DFT results

MnAgSb in P4/nmm | r²SCAN | net moment 0.00 μB/formula unit
rocksalt SmO | GGA-PBE (remark: another spin order may be lower) | net moment 5.89 μB/formula unit
SrLaPtAs2 in C2/m | r²SCAN | net moment 0.00 μB per formula unit
Cs3LuSb2 in Ibam | r²SCAN | magnetic moment per formula unit 0.00 μB
Mg2NiPt in Fm-3m | r²SCAN | magnetic moment 0.00 μB/formula unit
Ag2Sn2Te3 in P-3m1 | r2SCAN+rVV10 | total spin moment 0.00 μB/formula unit
Ac2MgGeO6 in R32 | HSE06 | magnetic moment 0.00 μB/formula unit
U5ON3 in P3m1 | r²SCAN | magnetic moment per formula unit 2.6 μB
Eu2Au4ZnGaIn2 in C222 | GGA-PBEsol (remark: another spin order may be lower) | net moment 13.83 μB per formula unit
RuO4 in C2/c | r²SCAN | magnetic moment 0.00 μB per formula unit
Na2Nb4Mo2O17 in P321 | HSE06 | net magnetic moment 0.00 μB per formula unit
Y3Se2 in R-3m | r2SCAN+rVV10 | total spin moment 1.04 μB/formula unit
Sc2GaAl5 in Pmmm | r²SCAN | net magnetic moment 0.00 μB/formula unit
Al3VO4Cl4 in Fmm2 | r2SCAN+SOC (remark: another spin order may be lower) | magnetic moment 2.00 μB per formula unit
AlSnTaO6 in P21212 | r2SCAN+rVV10 | net moment 0.00 μB per formula unit
Eu2SiO4 in C2/m | r²SCAN | total magnetic moment 14.0 μB/formula unit
PrAuPb in P6_3mc | GGA-PBEsol (remark: another spin order may be lower) | net moment 2.15 μB per formula unit
ZnCr2O4 in Fd-3m | vdW-DF2 (remark: in its own antiferromagnetic order) | magnetic moment 0.00 μB/formula unit
GeO2 in I4/m | r2SCAN+U | total spin moment 0.00 μB/formula unit
Y8Ge5Sb in I-4 | r2SCAN+rVV10 (remark: the magnetic order is undecided) | net magnetic moment 0.71 μB/formula unit
Ba2V2Ni2AsP3 in C2 | GGA-PBEsol (remark: another spin order may be lower) | net moment 1.92 μB/formula unit
UAu4Al in F-43m | HSE06 (remark: another spin order may be lower) | net magnetic moment per formula unit 3.02 μB
K2TlI in R-3m | HSE06 | magnetic moment per formula unit 0.00 μB
BaTiF6 in R-3m | r2SCAN+U+rVV10 | net magnetic moment 0.00 μB/formula unit
Yb2PaN3 in C2/m | r²SCAN (remark: the magnetic order is undecided) | net magnetic moment per formula unit 0.2 μB
Y4N3S in R-3m | r²SCAN | total magnetic moment 0.00 μB/formula unit
MnIrO3 in R-3 | GGA-PBEsol (remark: not the ground state) | net magnetic moment 0.00 μB per formula unit
TlNiBr3 in Pnma | r2SCAN+U+rVV10 | magnetic moment per formula unit 0.00 μB
Fe2Ni in Fd-3m | optB86b-vdW (remark: another spin order may be lower) | magnetic moment 4.77 μB per formula unit
BaSr3Ga2Nb2O12 in P4/nmm | r²SCAN | net magnetic moment 0.00 μB per formula unit
NaCaNi2N2 in P42/nnm | r²SCAN (remark: the magnetic order is undecided) | total magnetic moment 0.00 μB/formula unit
dhcp FeH in P63/mmc | r²SCAN | total spin moment per formula unit 2.6 μB